Calculated properties

r2SCAN meta-GGA predicts that Ni4CoTa (space group F-43m) has a 5d orbital population per Ta atom (occupied states) of 4.1, an occupied Ta 5d band centre relative to EF of -3.13 eV, a 3d orbital population per Co atom (occupied states) of 7.7, an occupied Co 3d band centre relative to EF of -2.38 eV, a 3d orbital population per Ni atom (occupied states) of 8.8 and an occupied Ni 3d band centre relative to EF of -2.38 eV. r2SCAN meta-GGA gives La2YMg5 (space group I4/mmm) a 5d orbital population per La atom (occupied states) of 2.8, an occupied La 5d band centre relative to EF of -1.08 eV, a 4f orbital population per La atom (occupied states) of 0.1, an occupied La 4f band centre relative to EF of -0.59 eV, a 4d orbital population per Y atom (occupied states) of 2.9 and an occupied Y 4d band centre relative to EF of -1.12 eV.